orthorhombic NiScO₃ in #63 by r2SCAN+U -> enthalpy of formation -2.34 eV per atom
trigonal CoCuSb₂ in #164 by DFT-r2SCAN -> enthalpy of formation 0.00 eV per atom
tetragonal YBiCu₂O₂S₂ in #99 by DFT-r2SCAN (remark: signs depend on the cell's orientation) -> ionic contribution to the clamped EO tensor element r51 -11.4 pm/V, ionic contribution to the clamped EO tensor element r13 -2.81 pm/V, ionic contribution to the clamped EO tensor element r33 1.59 pm/V
tetragonal Ba₂YAgO₄ in #123 by HSE06, on the structure from r2SCAN, of the electrons alone, at long wavelengths -> Δn (HSE06) 0.039, refractive index from the HSE06 hybrid functional 1.958
cubic elemental manganese (Mn) in #213, (111)-oriented surface, terminated by Mn over 3 Mn and, on the other side, terminated by 3 Mn over 3 Mn and 3 Mn by DFT-r2SCAN -> γ_avg 1.90 J/m², azimuthally averaged mean surface stress (tensile > 0) 0.9 N/m
monoclinic AsNO in #9 by PBEsol+D3(BJ) -> volume per atom 14.3 Å3/atom
trigonal AgZn₆Al₃ in #164 by DFT-r2SCAN -> stiffness matrix element C11 122 GPa, stiffness matrix element C12 64.1 GPa, stiffness matrix element C13 82.7 GPa, stiffness matrix element C33 128 GPa, stiffness matrix element C44 50.2 GPa, stiffness matrix element C14 -19.2 GPa
HfNi2Si3 in I4/mmm by DFT-r2SCAN -> Fermi-level DOS projected onto Hf 5d orbitals (per eV per Hf atom) 0.45, Fermi-level DOS projected onto Ni 3d orbitals (per eV per Ni atom) 0.38, Fermi-level DOS projected onto Si 3p orbitals (per eV per Si atom) 0.15